DFT results

PET-MAD, harmonic, at constant volume, on a structure that the potential relaxed and DFT didn't predicts that trigonal RbSr2AsI2 (space group P-3m1, trigonal) has a constant-volume heat capacity CV at 298 K (MLIP, harmonic approximation) of 147.0 J/(mol K).
a learned potential, harmonic, at constant volume, without any electrons' part, on a structure that the potential relaxed and DFT didn't gives hexagonal ErMgAg (space group P-62m, hexagonal) a constant-volume heat capacity CV at 298 K (MLIP, harmonic approximation) of 72.0 J/(mol K).
a learned potential, harmonic, at constant volume, without any electrons' part, on a structure that the potential relaxed and DFT didn't gives orthorhombic Ag2SiSeS2 (space group Cmc21, orthorhombic) (element: Ag) a constant-volume heat capacity CV at 298 K (MLIP, harmonic approximation) of 133.8 J/(mol K).